Within GGA-PBEsol, BaHfGe2Cl (#9) is found to have a cell volume (20 atoms) of 514.9 Å³.

Ba2InO (#63) was studied in r2SCAN+rVV10, where its cell volume equals 459.8 Å³ and its number of formula units Z equals 4.

Within GFN1-xTB (tight binding), Ge3Si (P-4m2) is found to have a cell volume (4 atoms) of 94.89 Å³ and a volume per atom of 23.72 Å³.

Within MACE-MPA-0 (machine-learned potential), PX-phase PbTiO3 is found to have a cell volume (40 atoms) of 616.4 Å³.

SrSiF6 (R-3) was studied in HSE06 hybrid DFT, where its cell volume (hexagonal axes) equals 386.5 Å³ and its number of formula units Z equals 3.

Within SevenNet-0 (machine-learned potential), Rb2ZrBr6 (#225) is found to have a cell volume of 1326 Å³, a number of formula units Z of 4 and a volume per atom of 36.84 Å³.

WCl4 (#2) was studied in r2SCAN+U+rVV10, where its cell volume equals 122.7 Å³, its number of atoms in the cell equals 5 and its volume per atom equals 24.54 Å³.

KVO3 (R-3) was studied in r2SCAN meta-GGA, where its cell volume (hexagonal axes, 90 atoms) equals 1649 Å³.

Within GGA-PBE, Ni3O4 (Fd-3m) is found to have a cell volume of 538.6 Å³ and a number of atoms in the cell of 56.

MgZn2STeSe (#5) was studied in PET-MAD-S 1.6 (machine-learned potential), where its cell volume equals 591.1 Å³ and its number of atoms in the cell equals 24.

Within r2SCAN meta-GGA, U2Os2Zn (#71) is found to have a cell volume (10 atoms) of 188.4 Å³.

TiMn2P12 (C2/c) was studied in GGA-PBE, where its cell volume (60 atoms) equals 896.4 Å³ and its volume per atom equals 14.94 Å³.

Within PET-OMAD-S (machine-learned potential), Pd5Ge2Si3 (P4/mmm) is found to have a cell volume (10 atoms) of 146.3 Å³.

Within PET-OMat-S (machine-learned potential), KAlMo2O8 (#164) is found to have a cell volume (12 atoms) of 199.7 Å³.

Within GGA-PBEsol, In3P2Sb (#139) is found to have a cell volume (Z = 2) of 274.2 Å³ and a volume per atom of 22.85 Å³.

orthorhombic LuGaO3 was studied in r2SCAN meta-GGA, where its cell volume (Z = 4) equals 213.3 Å³.

B2 PdCu (#221) was studied in r2SCAN meta-GGA, where its cell volume (Z = 1) equals 26.46 Å³.

NpNi2Ge2 (#139) was studied in r2SCAN meta-GGA (remark: not the ground state), where its cell volume (10 atoms) equals 161.4 Å³.

Within r2SCAN meta-GGA, PbGe4O9 (C2) is found to have a cell volume (28 atoms) of 358.1 Å³.

ZrSn3F10 (Cmcm) was studied in r2SCAN+rVV10, where its cell volume (Z = 4) equals 796.9 Å³.

Within r2SCAN+rVV10, NaBi2US6 (#146) is found to have a cell volume (hexagonal axes, 30 atoms) of 779.1 Å³.

Within DFT-LDA, MAX-phase V2GaC is found to have a cell volume of 90.89 Å³ and a number of formula units Z of 2.

Within PET-OMAD-S (machine-learned potential), SrMg3O4 (#65) is found to have a cell volume (Z = 2) of 181.0 Å³ and a volume per atom of 11.31 Å³.

Within r2SCAN meta-GGA, LaCu3Ga4O12 (#204) is found to have a cell volume of 396.8 Å³ and a number of atoms in the cell of 40.